BaKAs in F-43m
functional: AFQMC
atomisation energy per atom: 2.807 eV per atom

CdCa3O4 in Pm-3m
functional: AFQMC
atomisation energy per atom: 4.943 eV per atom

AlSeCl in P-1
functional: AFQMC
atomisation energy per atom: 3.909 eV per atom

Pt5NiP in P4/mmm
functional: DFT-r2SCAN
atomisation energy per atom: 5.45 eV per atom
density: 17.09 g/cm^3
formation enthalpy with spin-orbit coupling: -0.222 eV per atom

TiUNa2Te4 in P2/m
functional: r2SCAN+rVV10
atomisation energy per atom: 3.95 eV per atom
density: 5.91 g/cm^3
formation enthalpy with spin-orbit coupling: -1.045 eV per atom

LaB in Cmcm
functional: r2SCAN+rVV10
atomisation energy per atom: 5.63 eV per atom
density: 5.61 g/cm^3

Np3InNa2Te6 in C2/m
functional: r2SCAN+rVV10
atomisation energy per atom: 4.08 eV per atom
density: 6.74 g/cm^3

NpCe2Tl3S6 in C2/m
functional: r2SCAN+rVV10
atomisation energy per atom: 4.88 eV per atom
density: 6.59 g/cm^3
formation enthalpy with spin-orbit coupling: -1.561 eV per atom

LiPu2Nb3N6 in C2/m
functional: DFT-r2SCAN
atomisation energy per atom: 6.04 eV per atom
density: 9.92 g/cm^3
formation enthalpy with spin-orbit coupling: -1.372 eV per atom

57R-carborundum
functional: DFT-r2SCAN
atomisation energy per atom: 6.44 eV per atom
density: 3.22 g/cm^3
expt.: SiC (hexagonal or cubic): density = 3.217 g/cm³; SiC (phase not stated): cohesive energy = 283 kcal/mol (heat of vaporization)

PdYCeSe3 in Cmcm
functional: DFT-r2SCAN
atomisation energy per atom: 5.13 eV per atom
density: 6.77 g/cm^3

CsRb2O in C2/c
functional: r2SCAN+rVV10
atomisation energy per atom: 2.15 eV per atom
density: 2.82 g/cm^3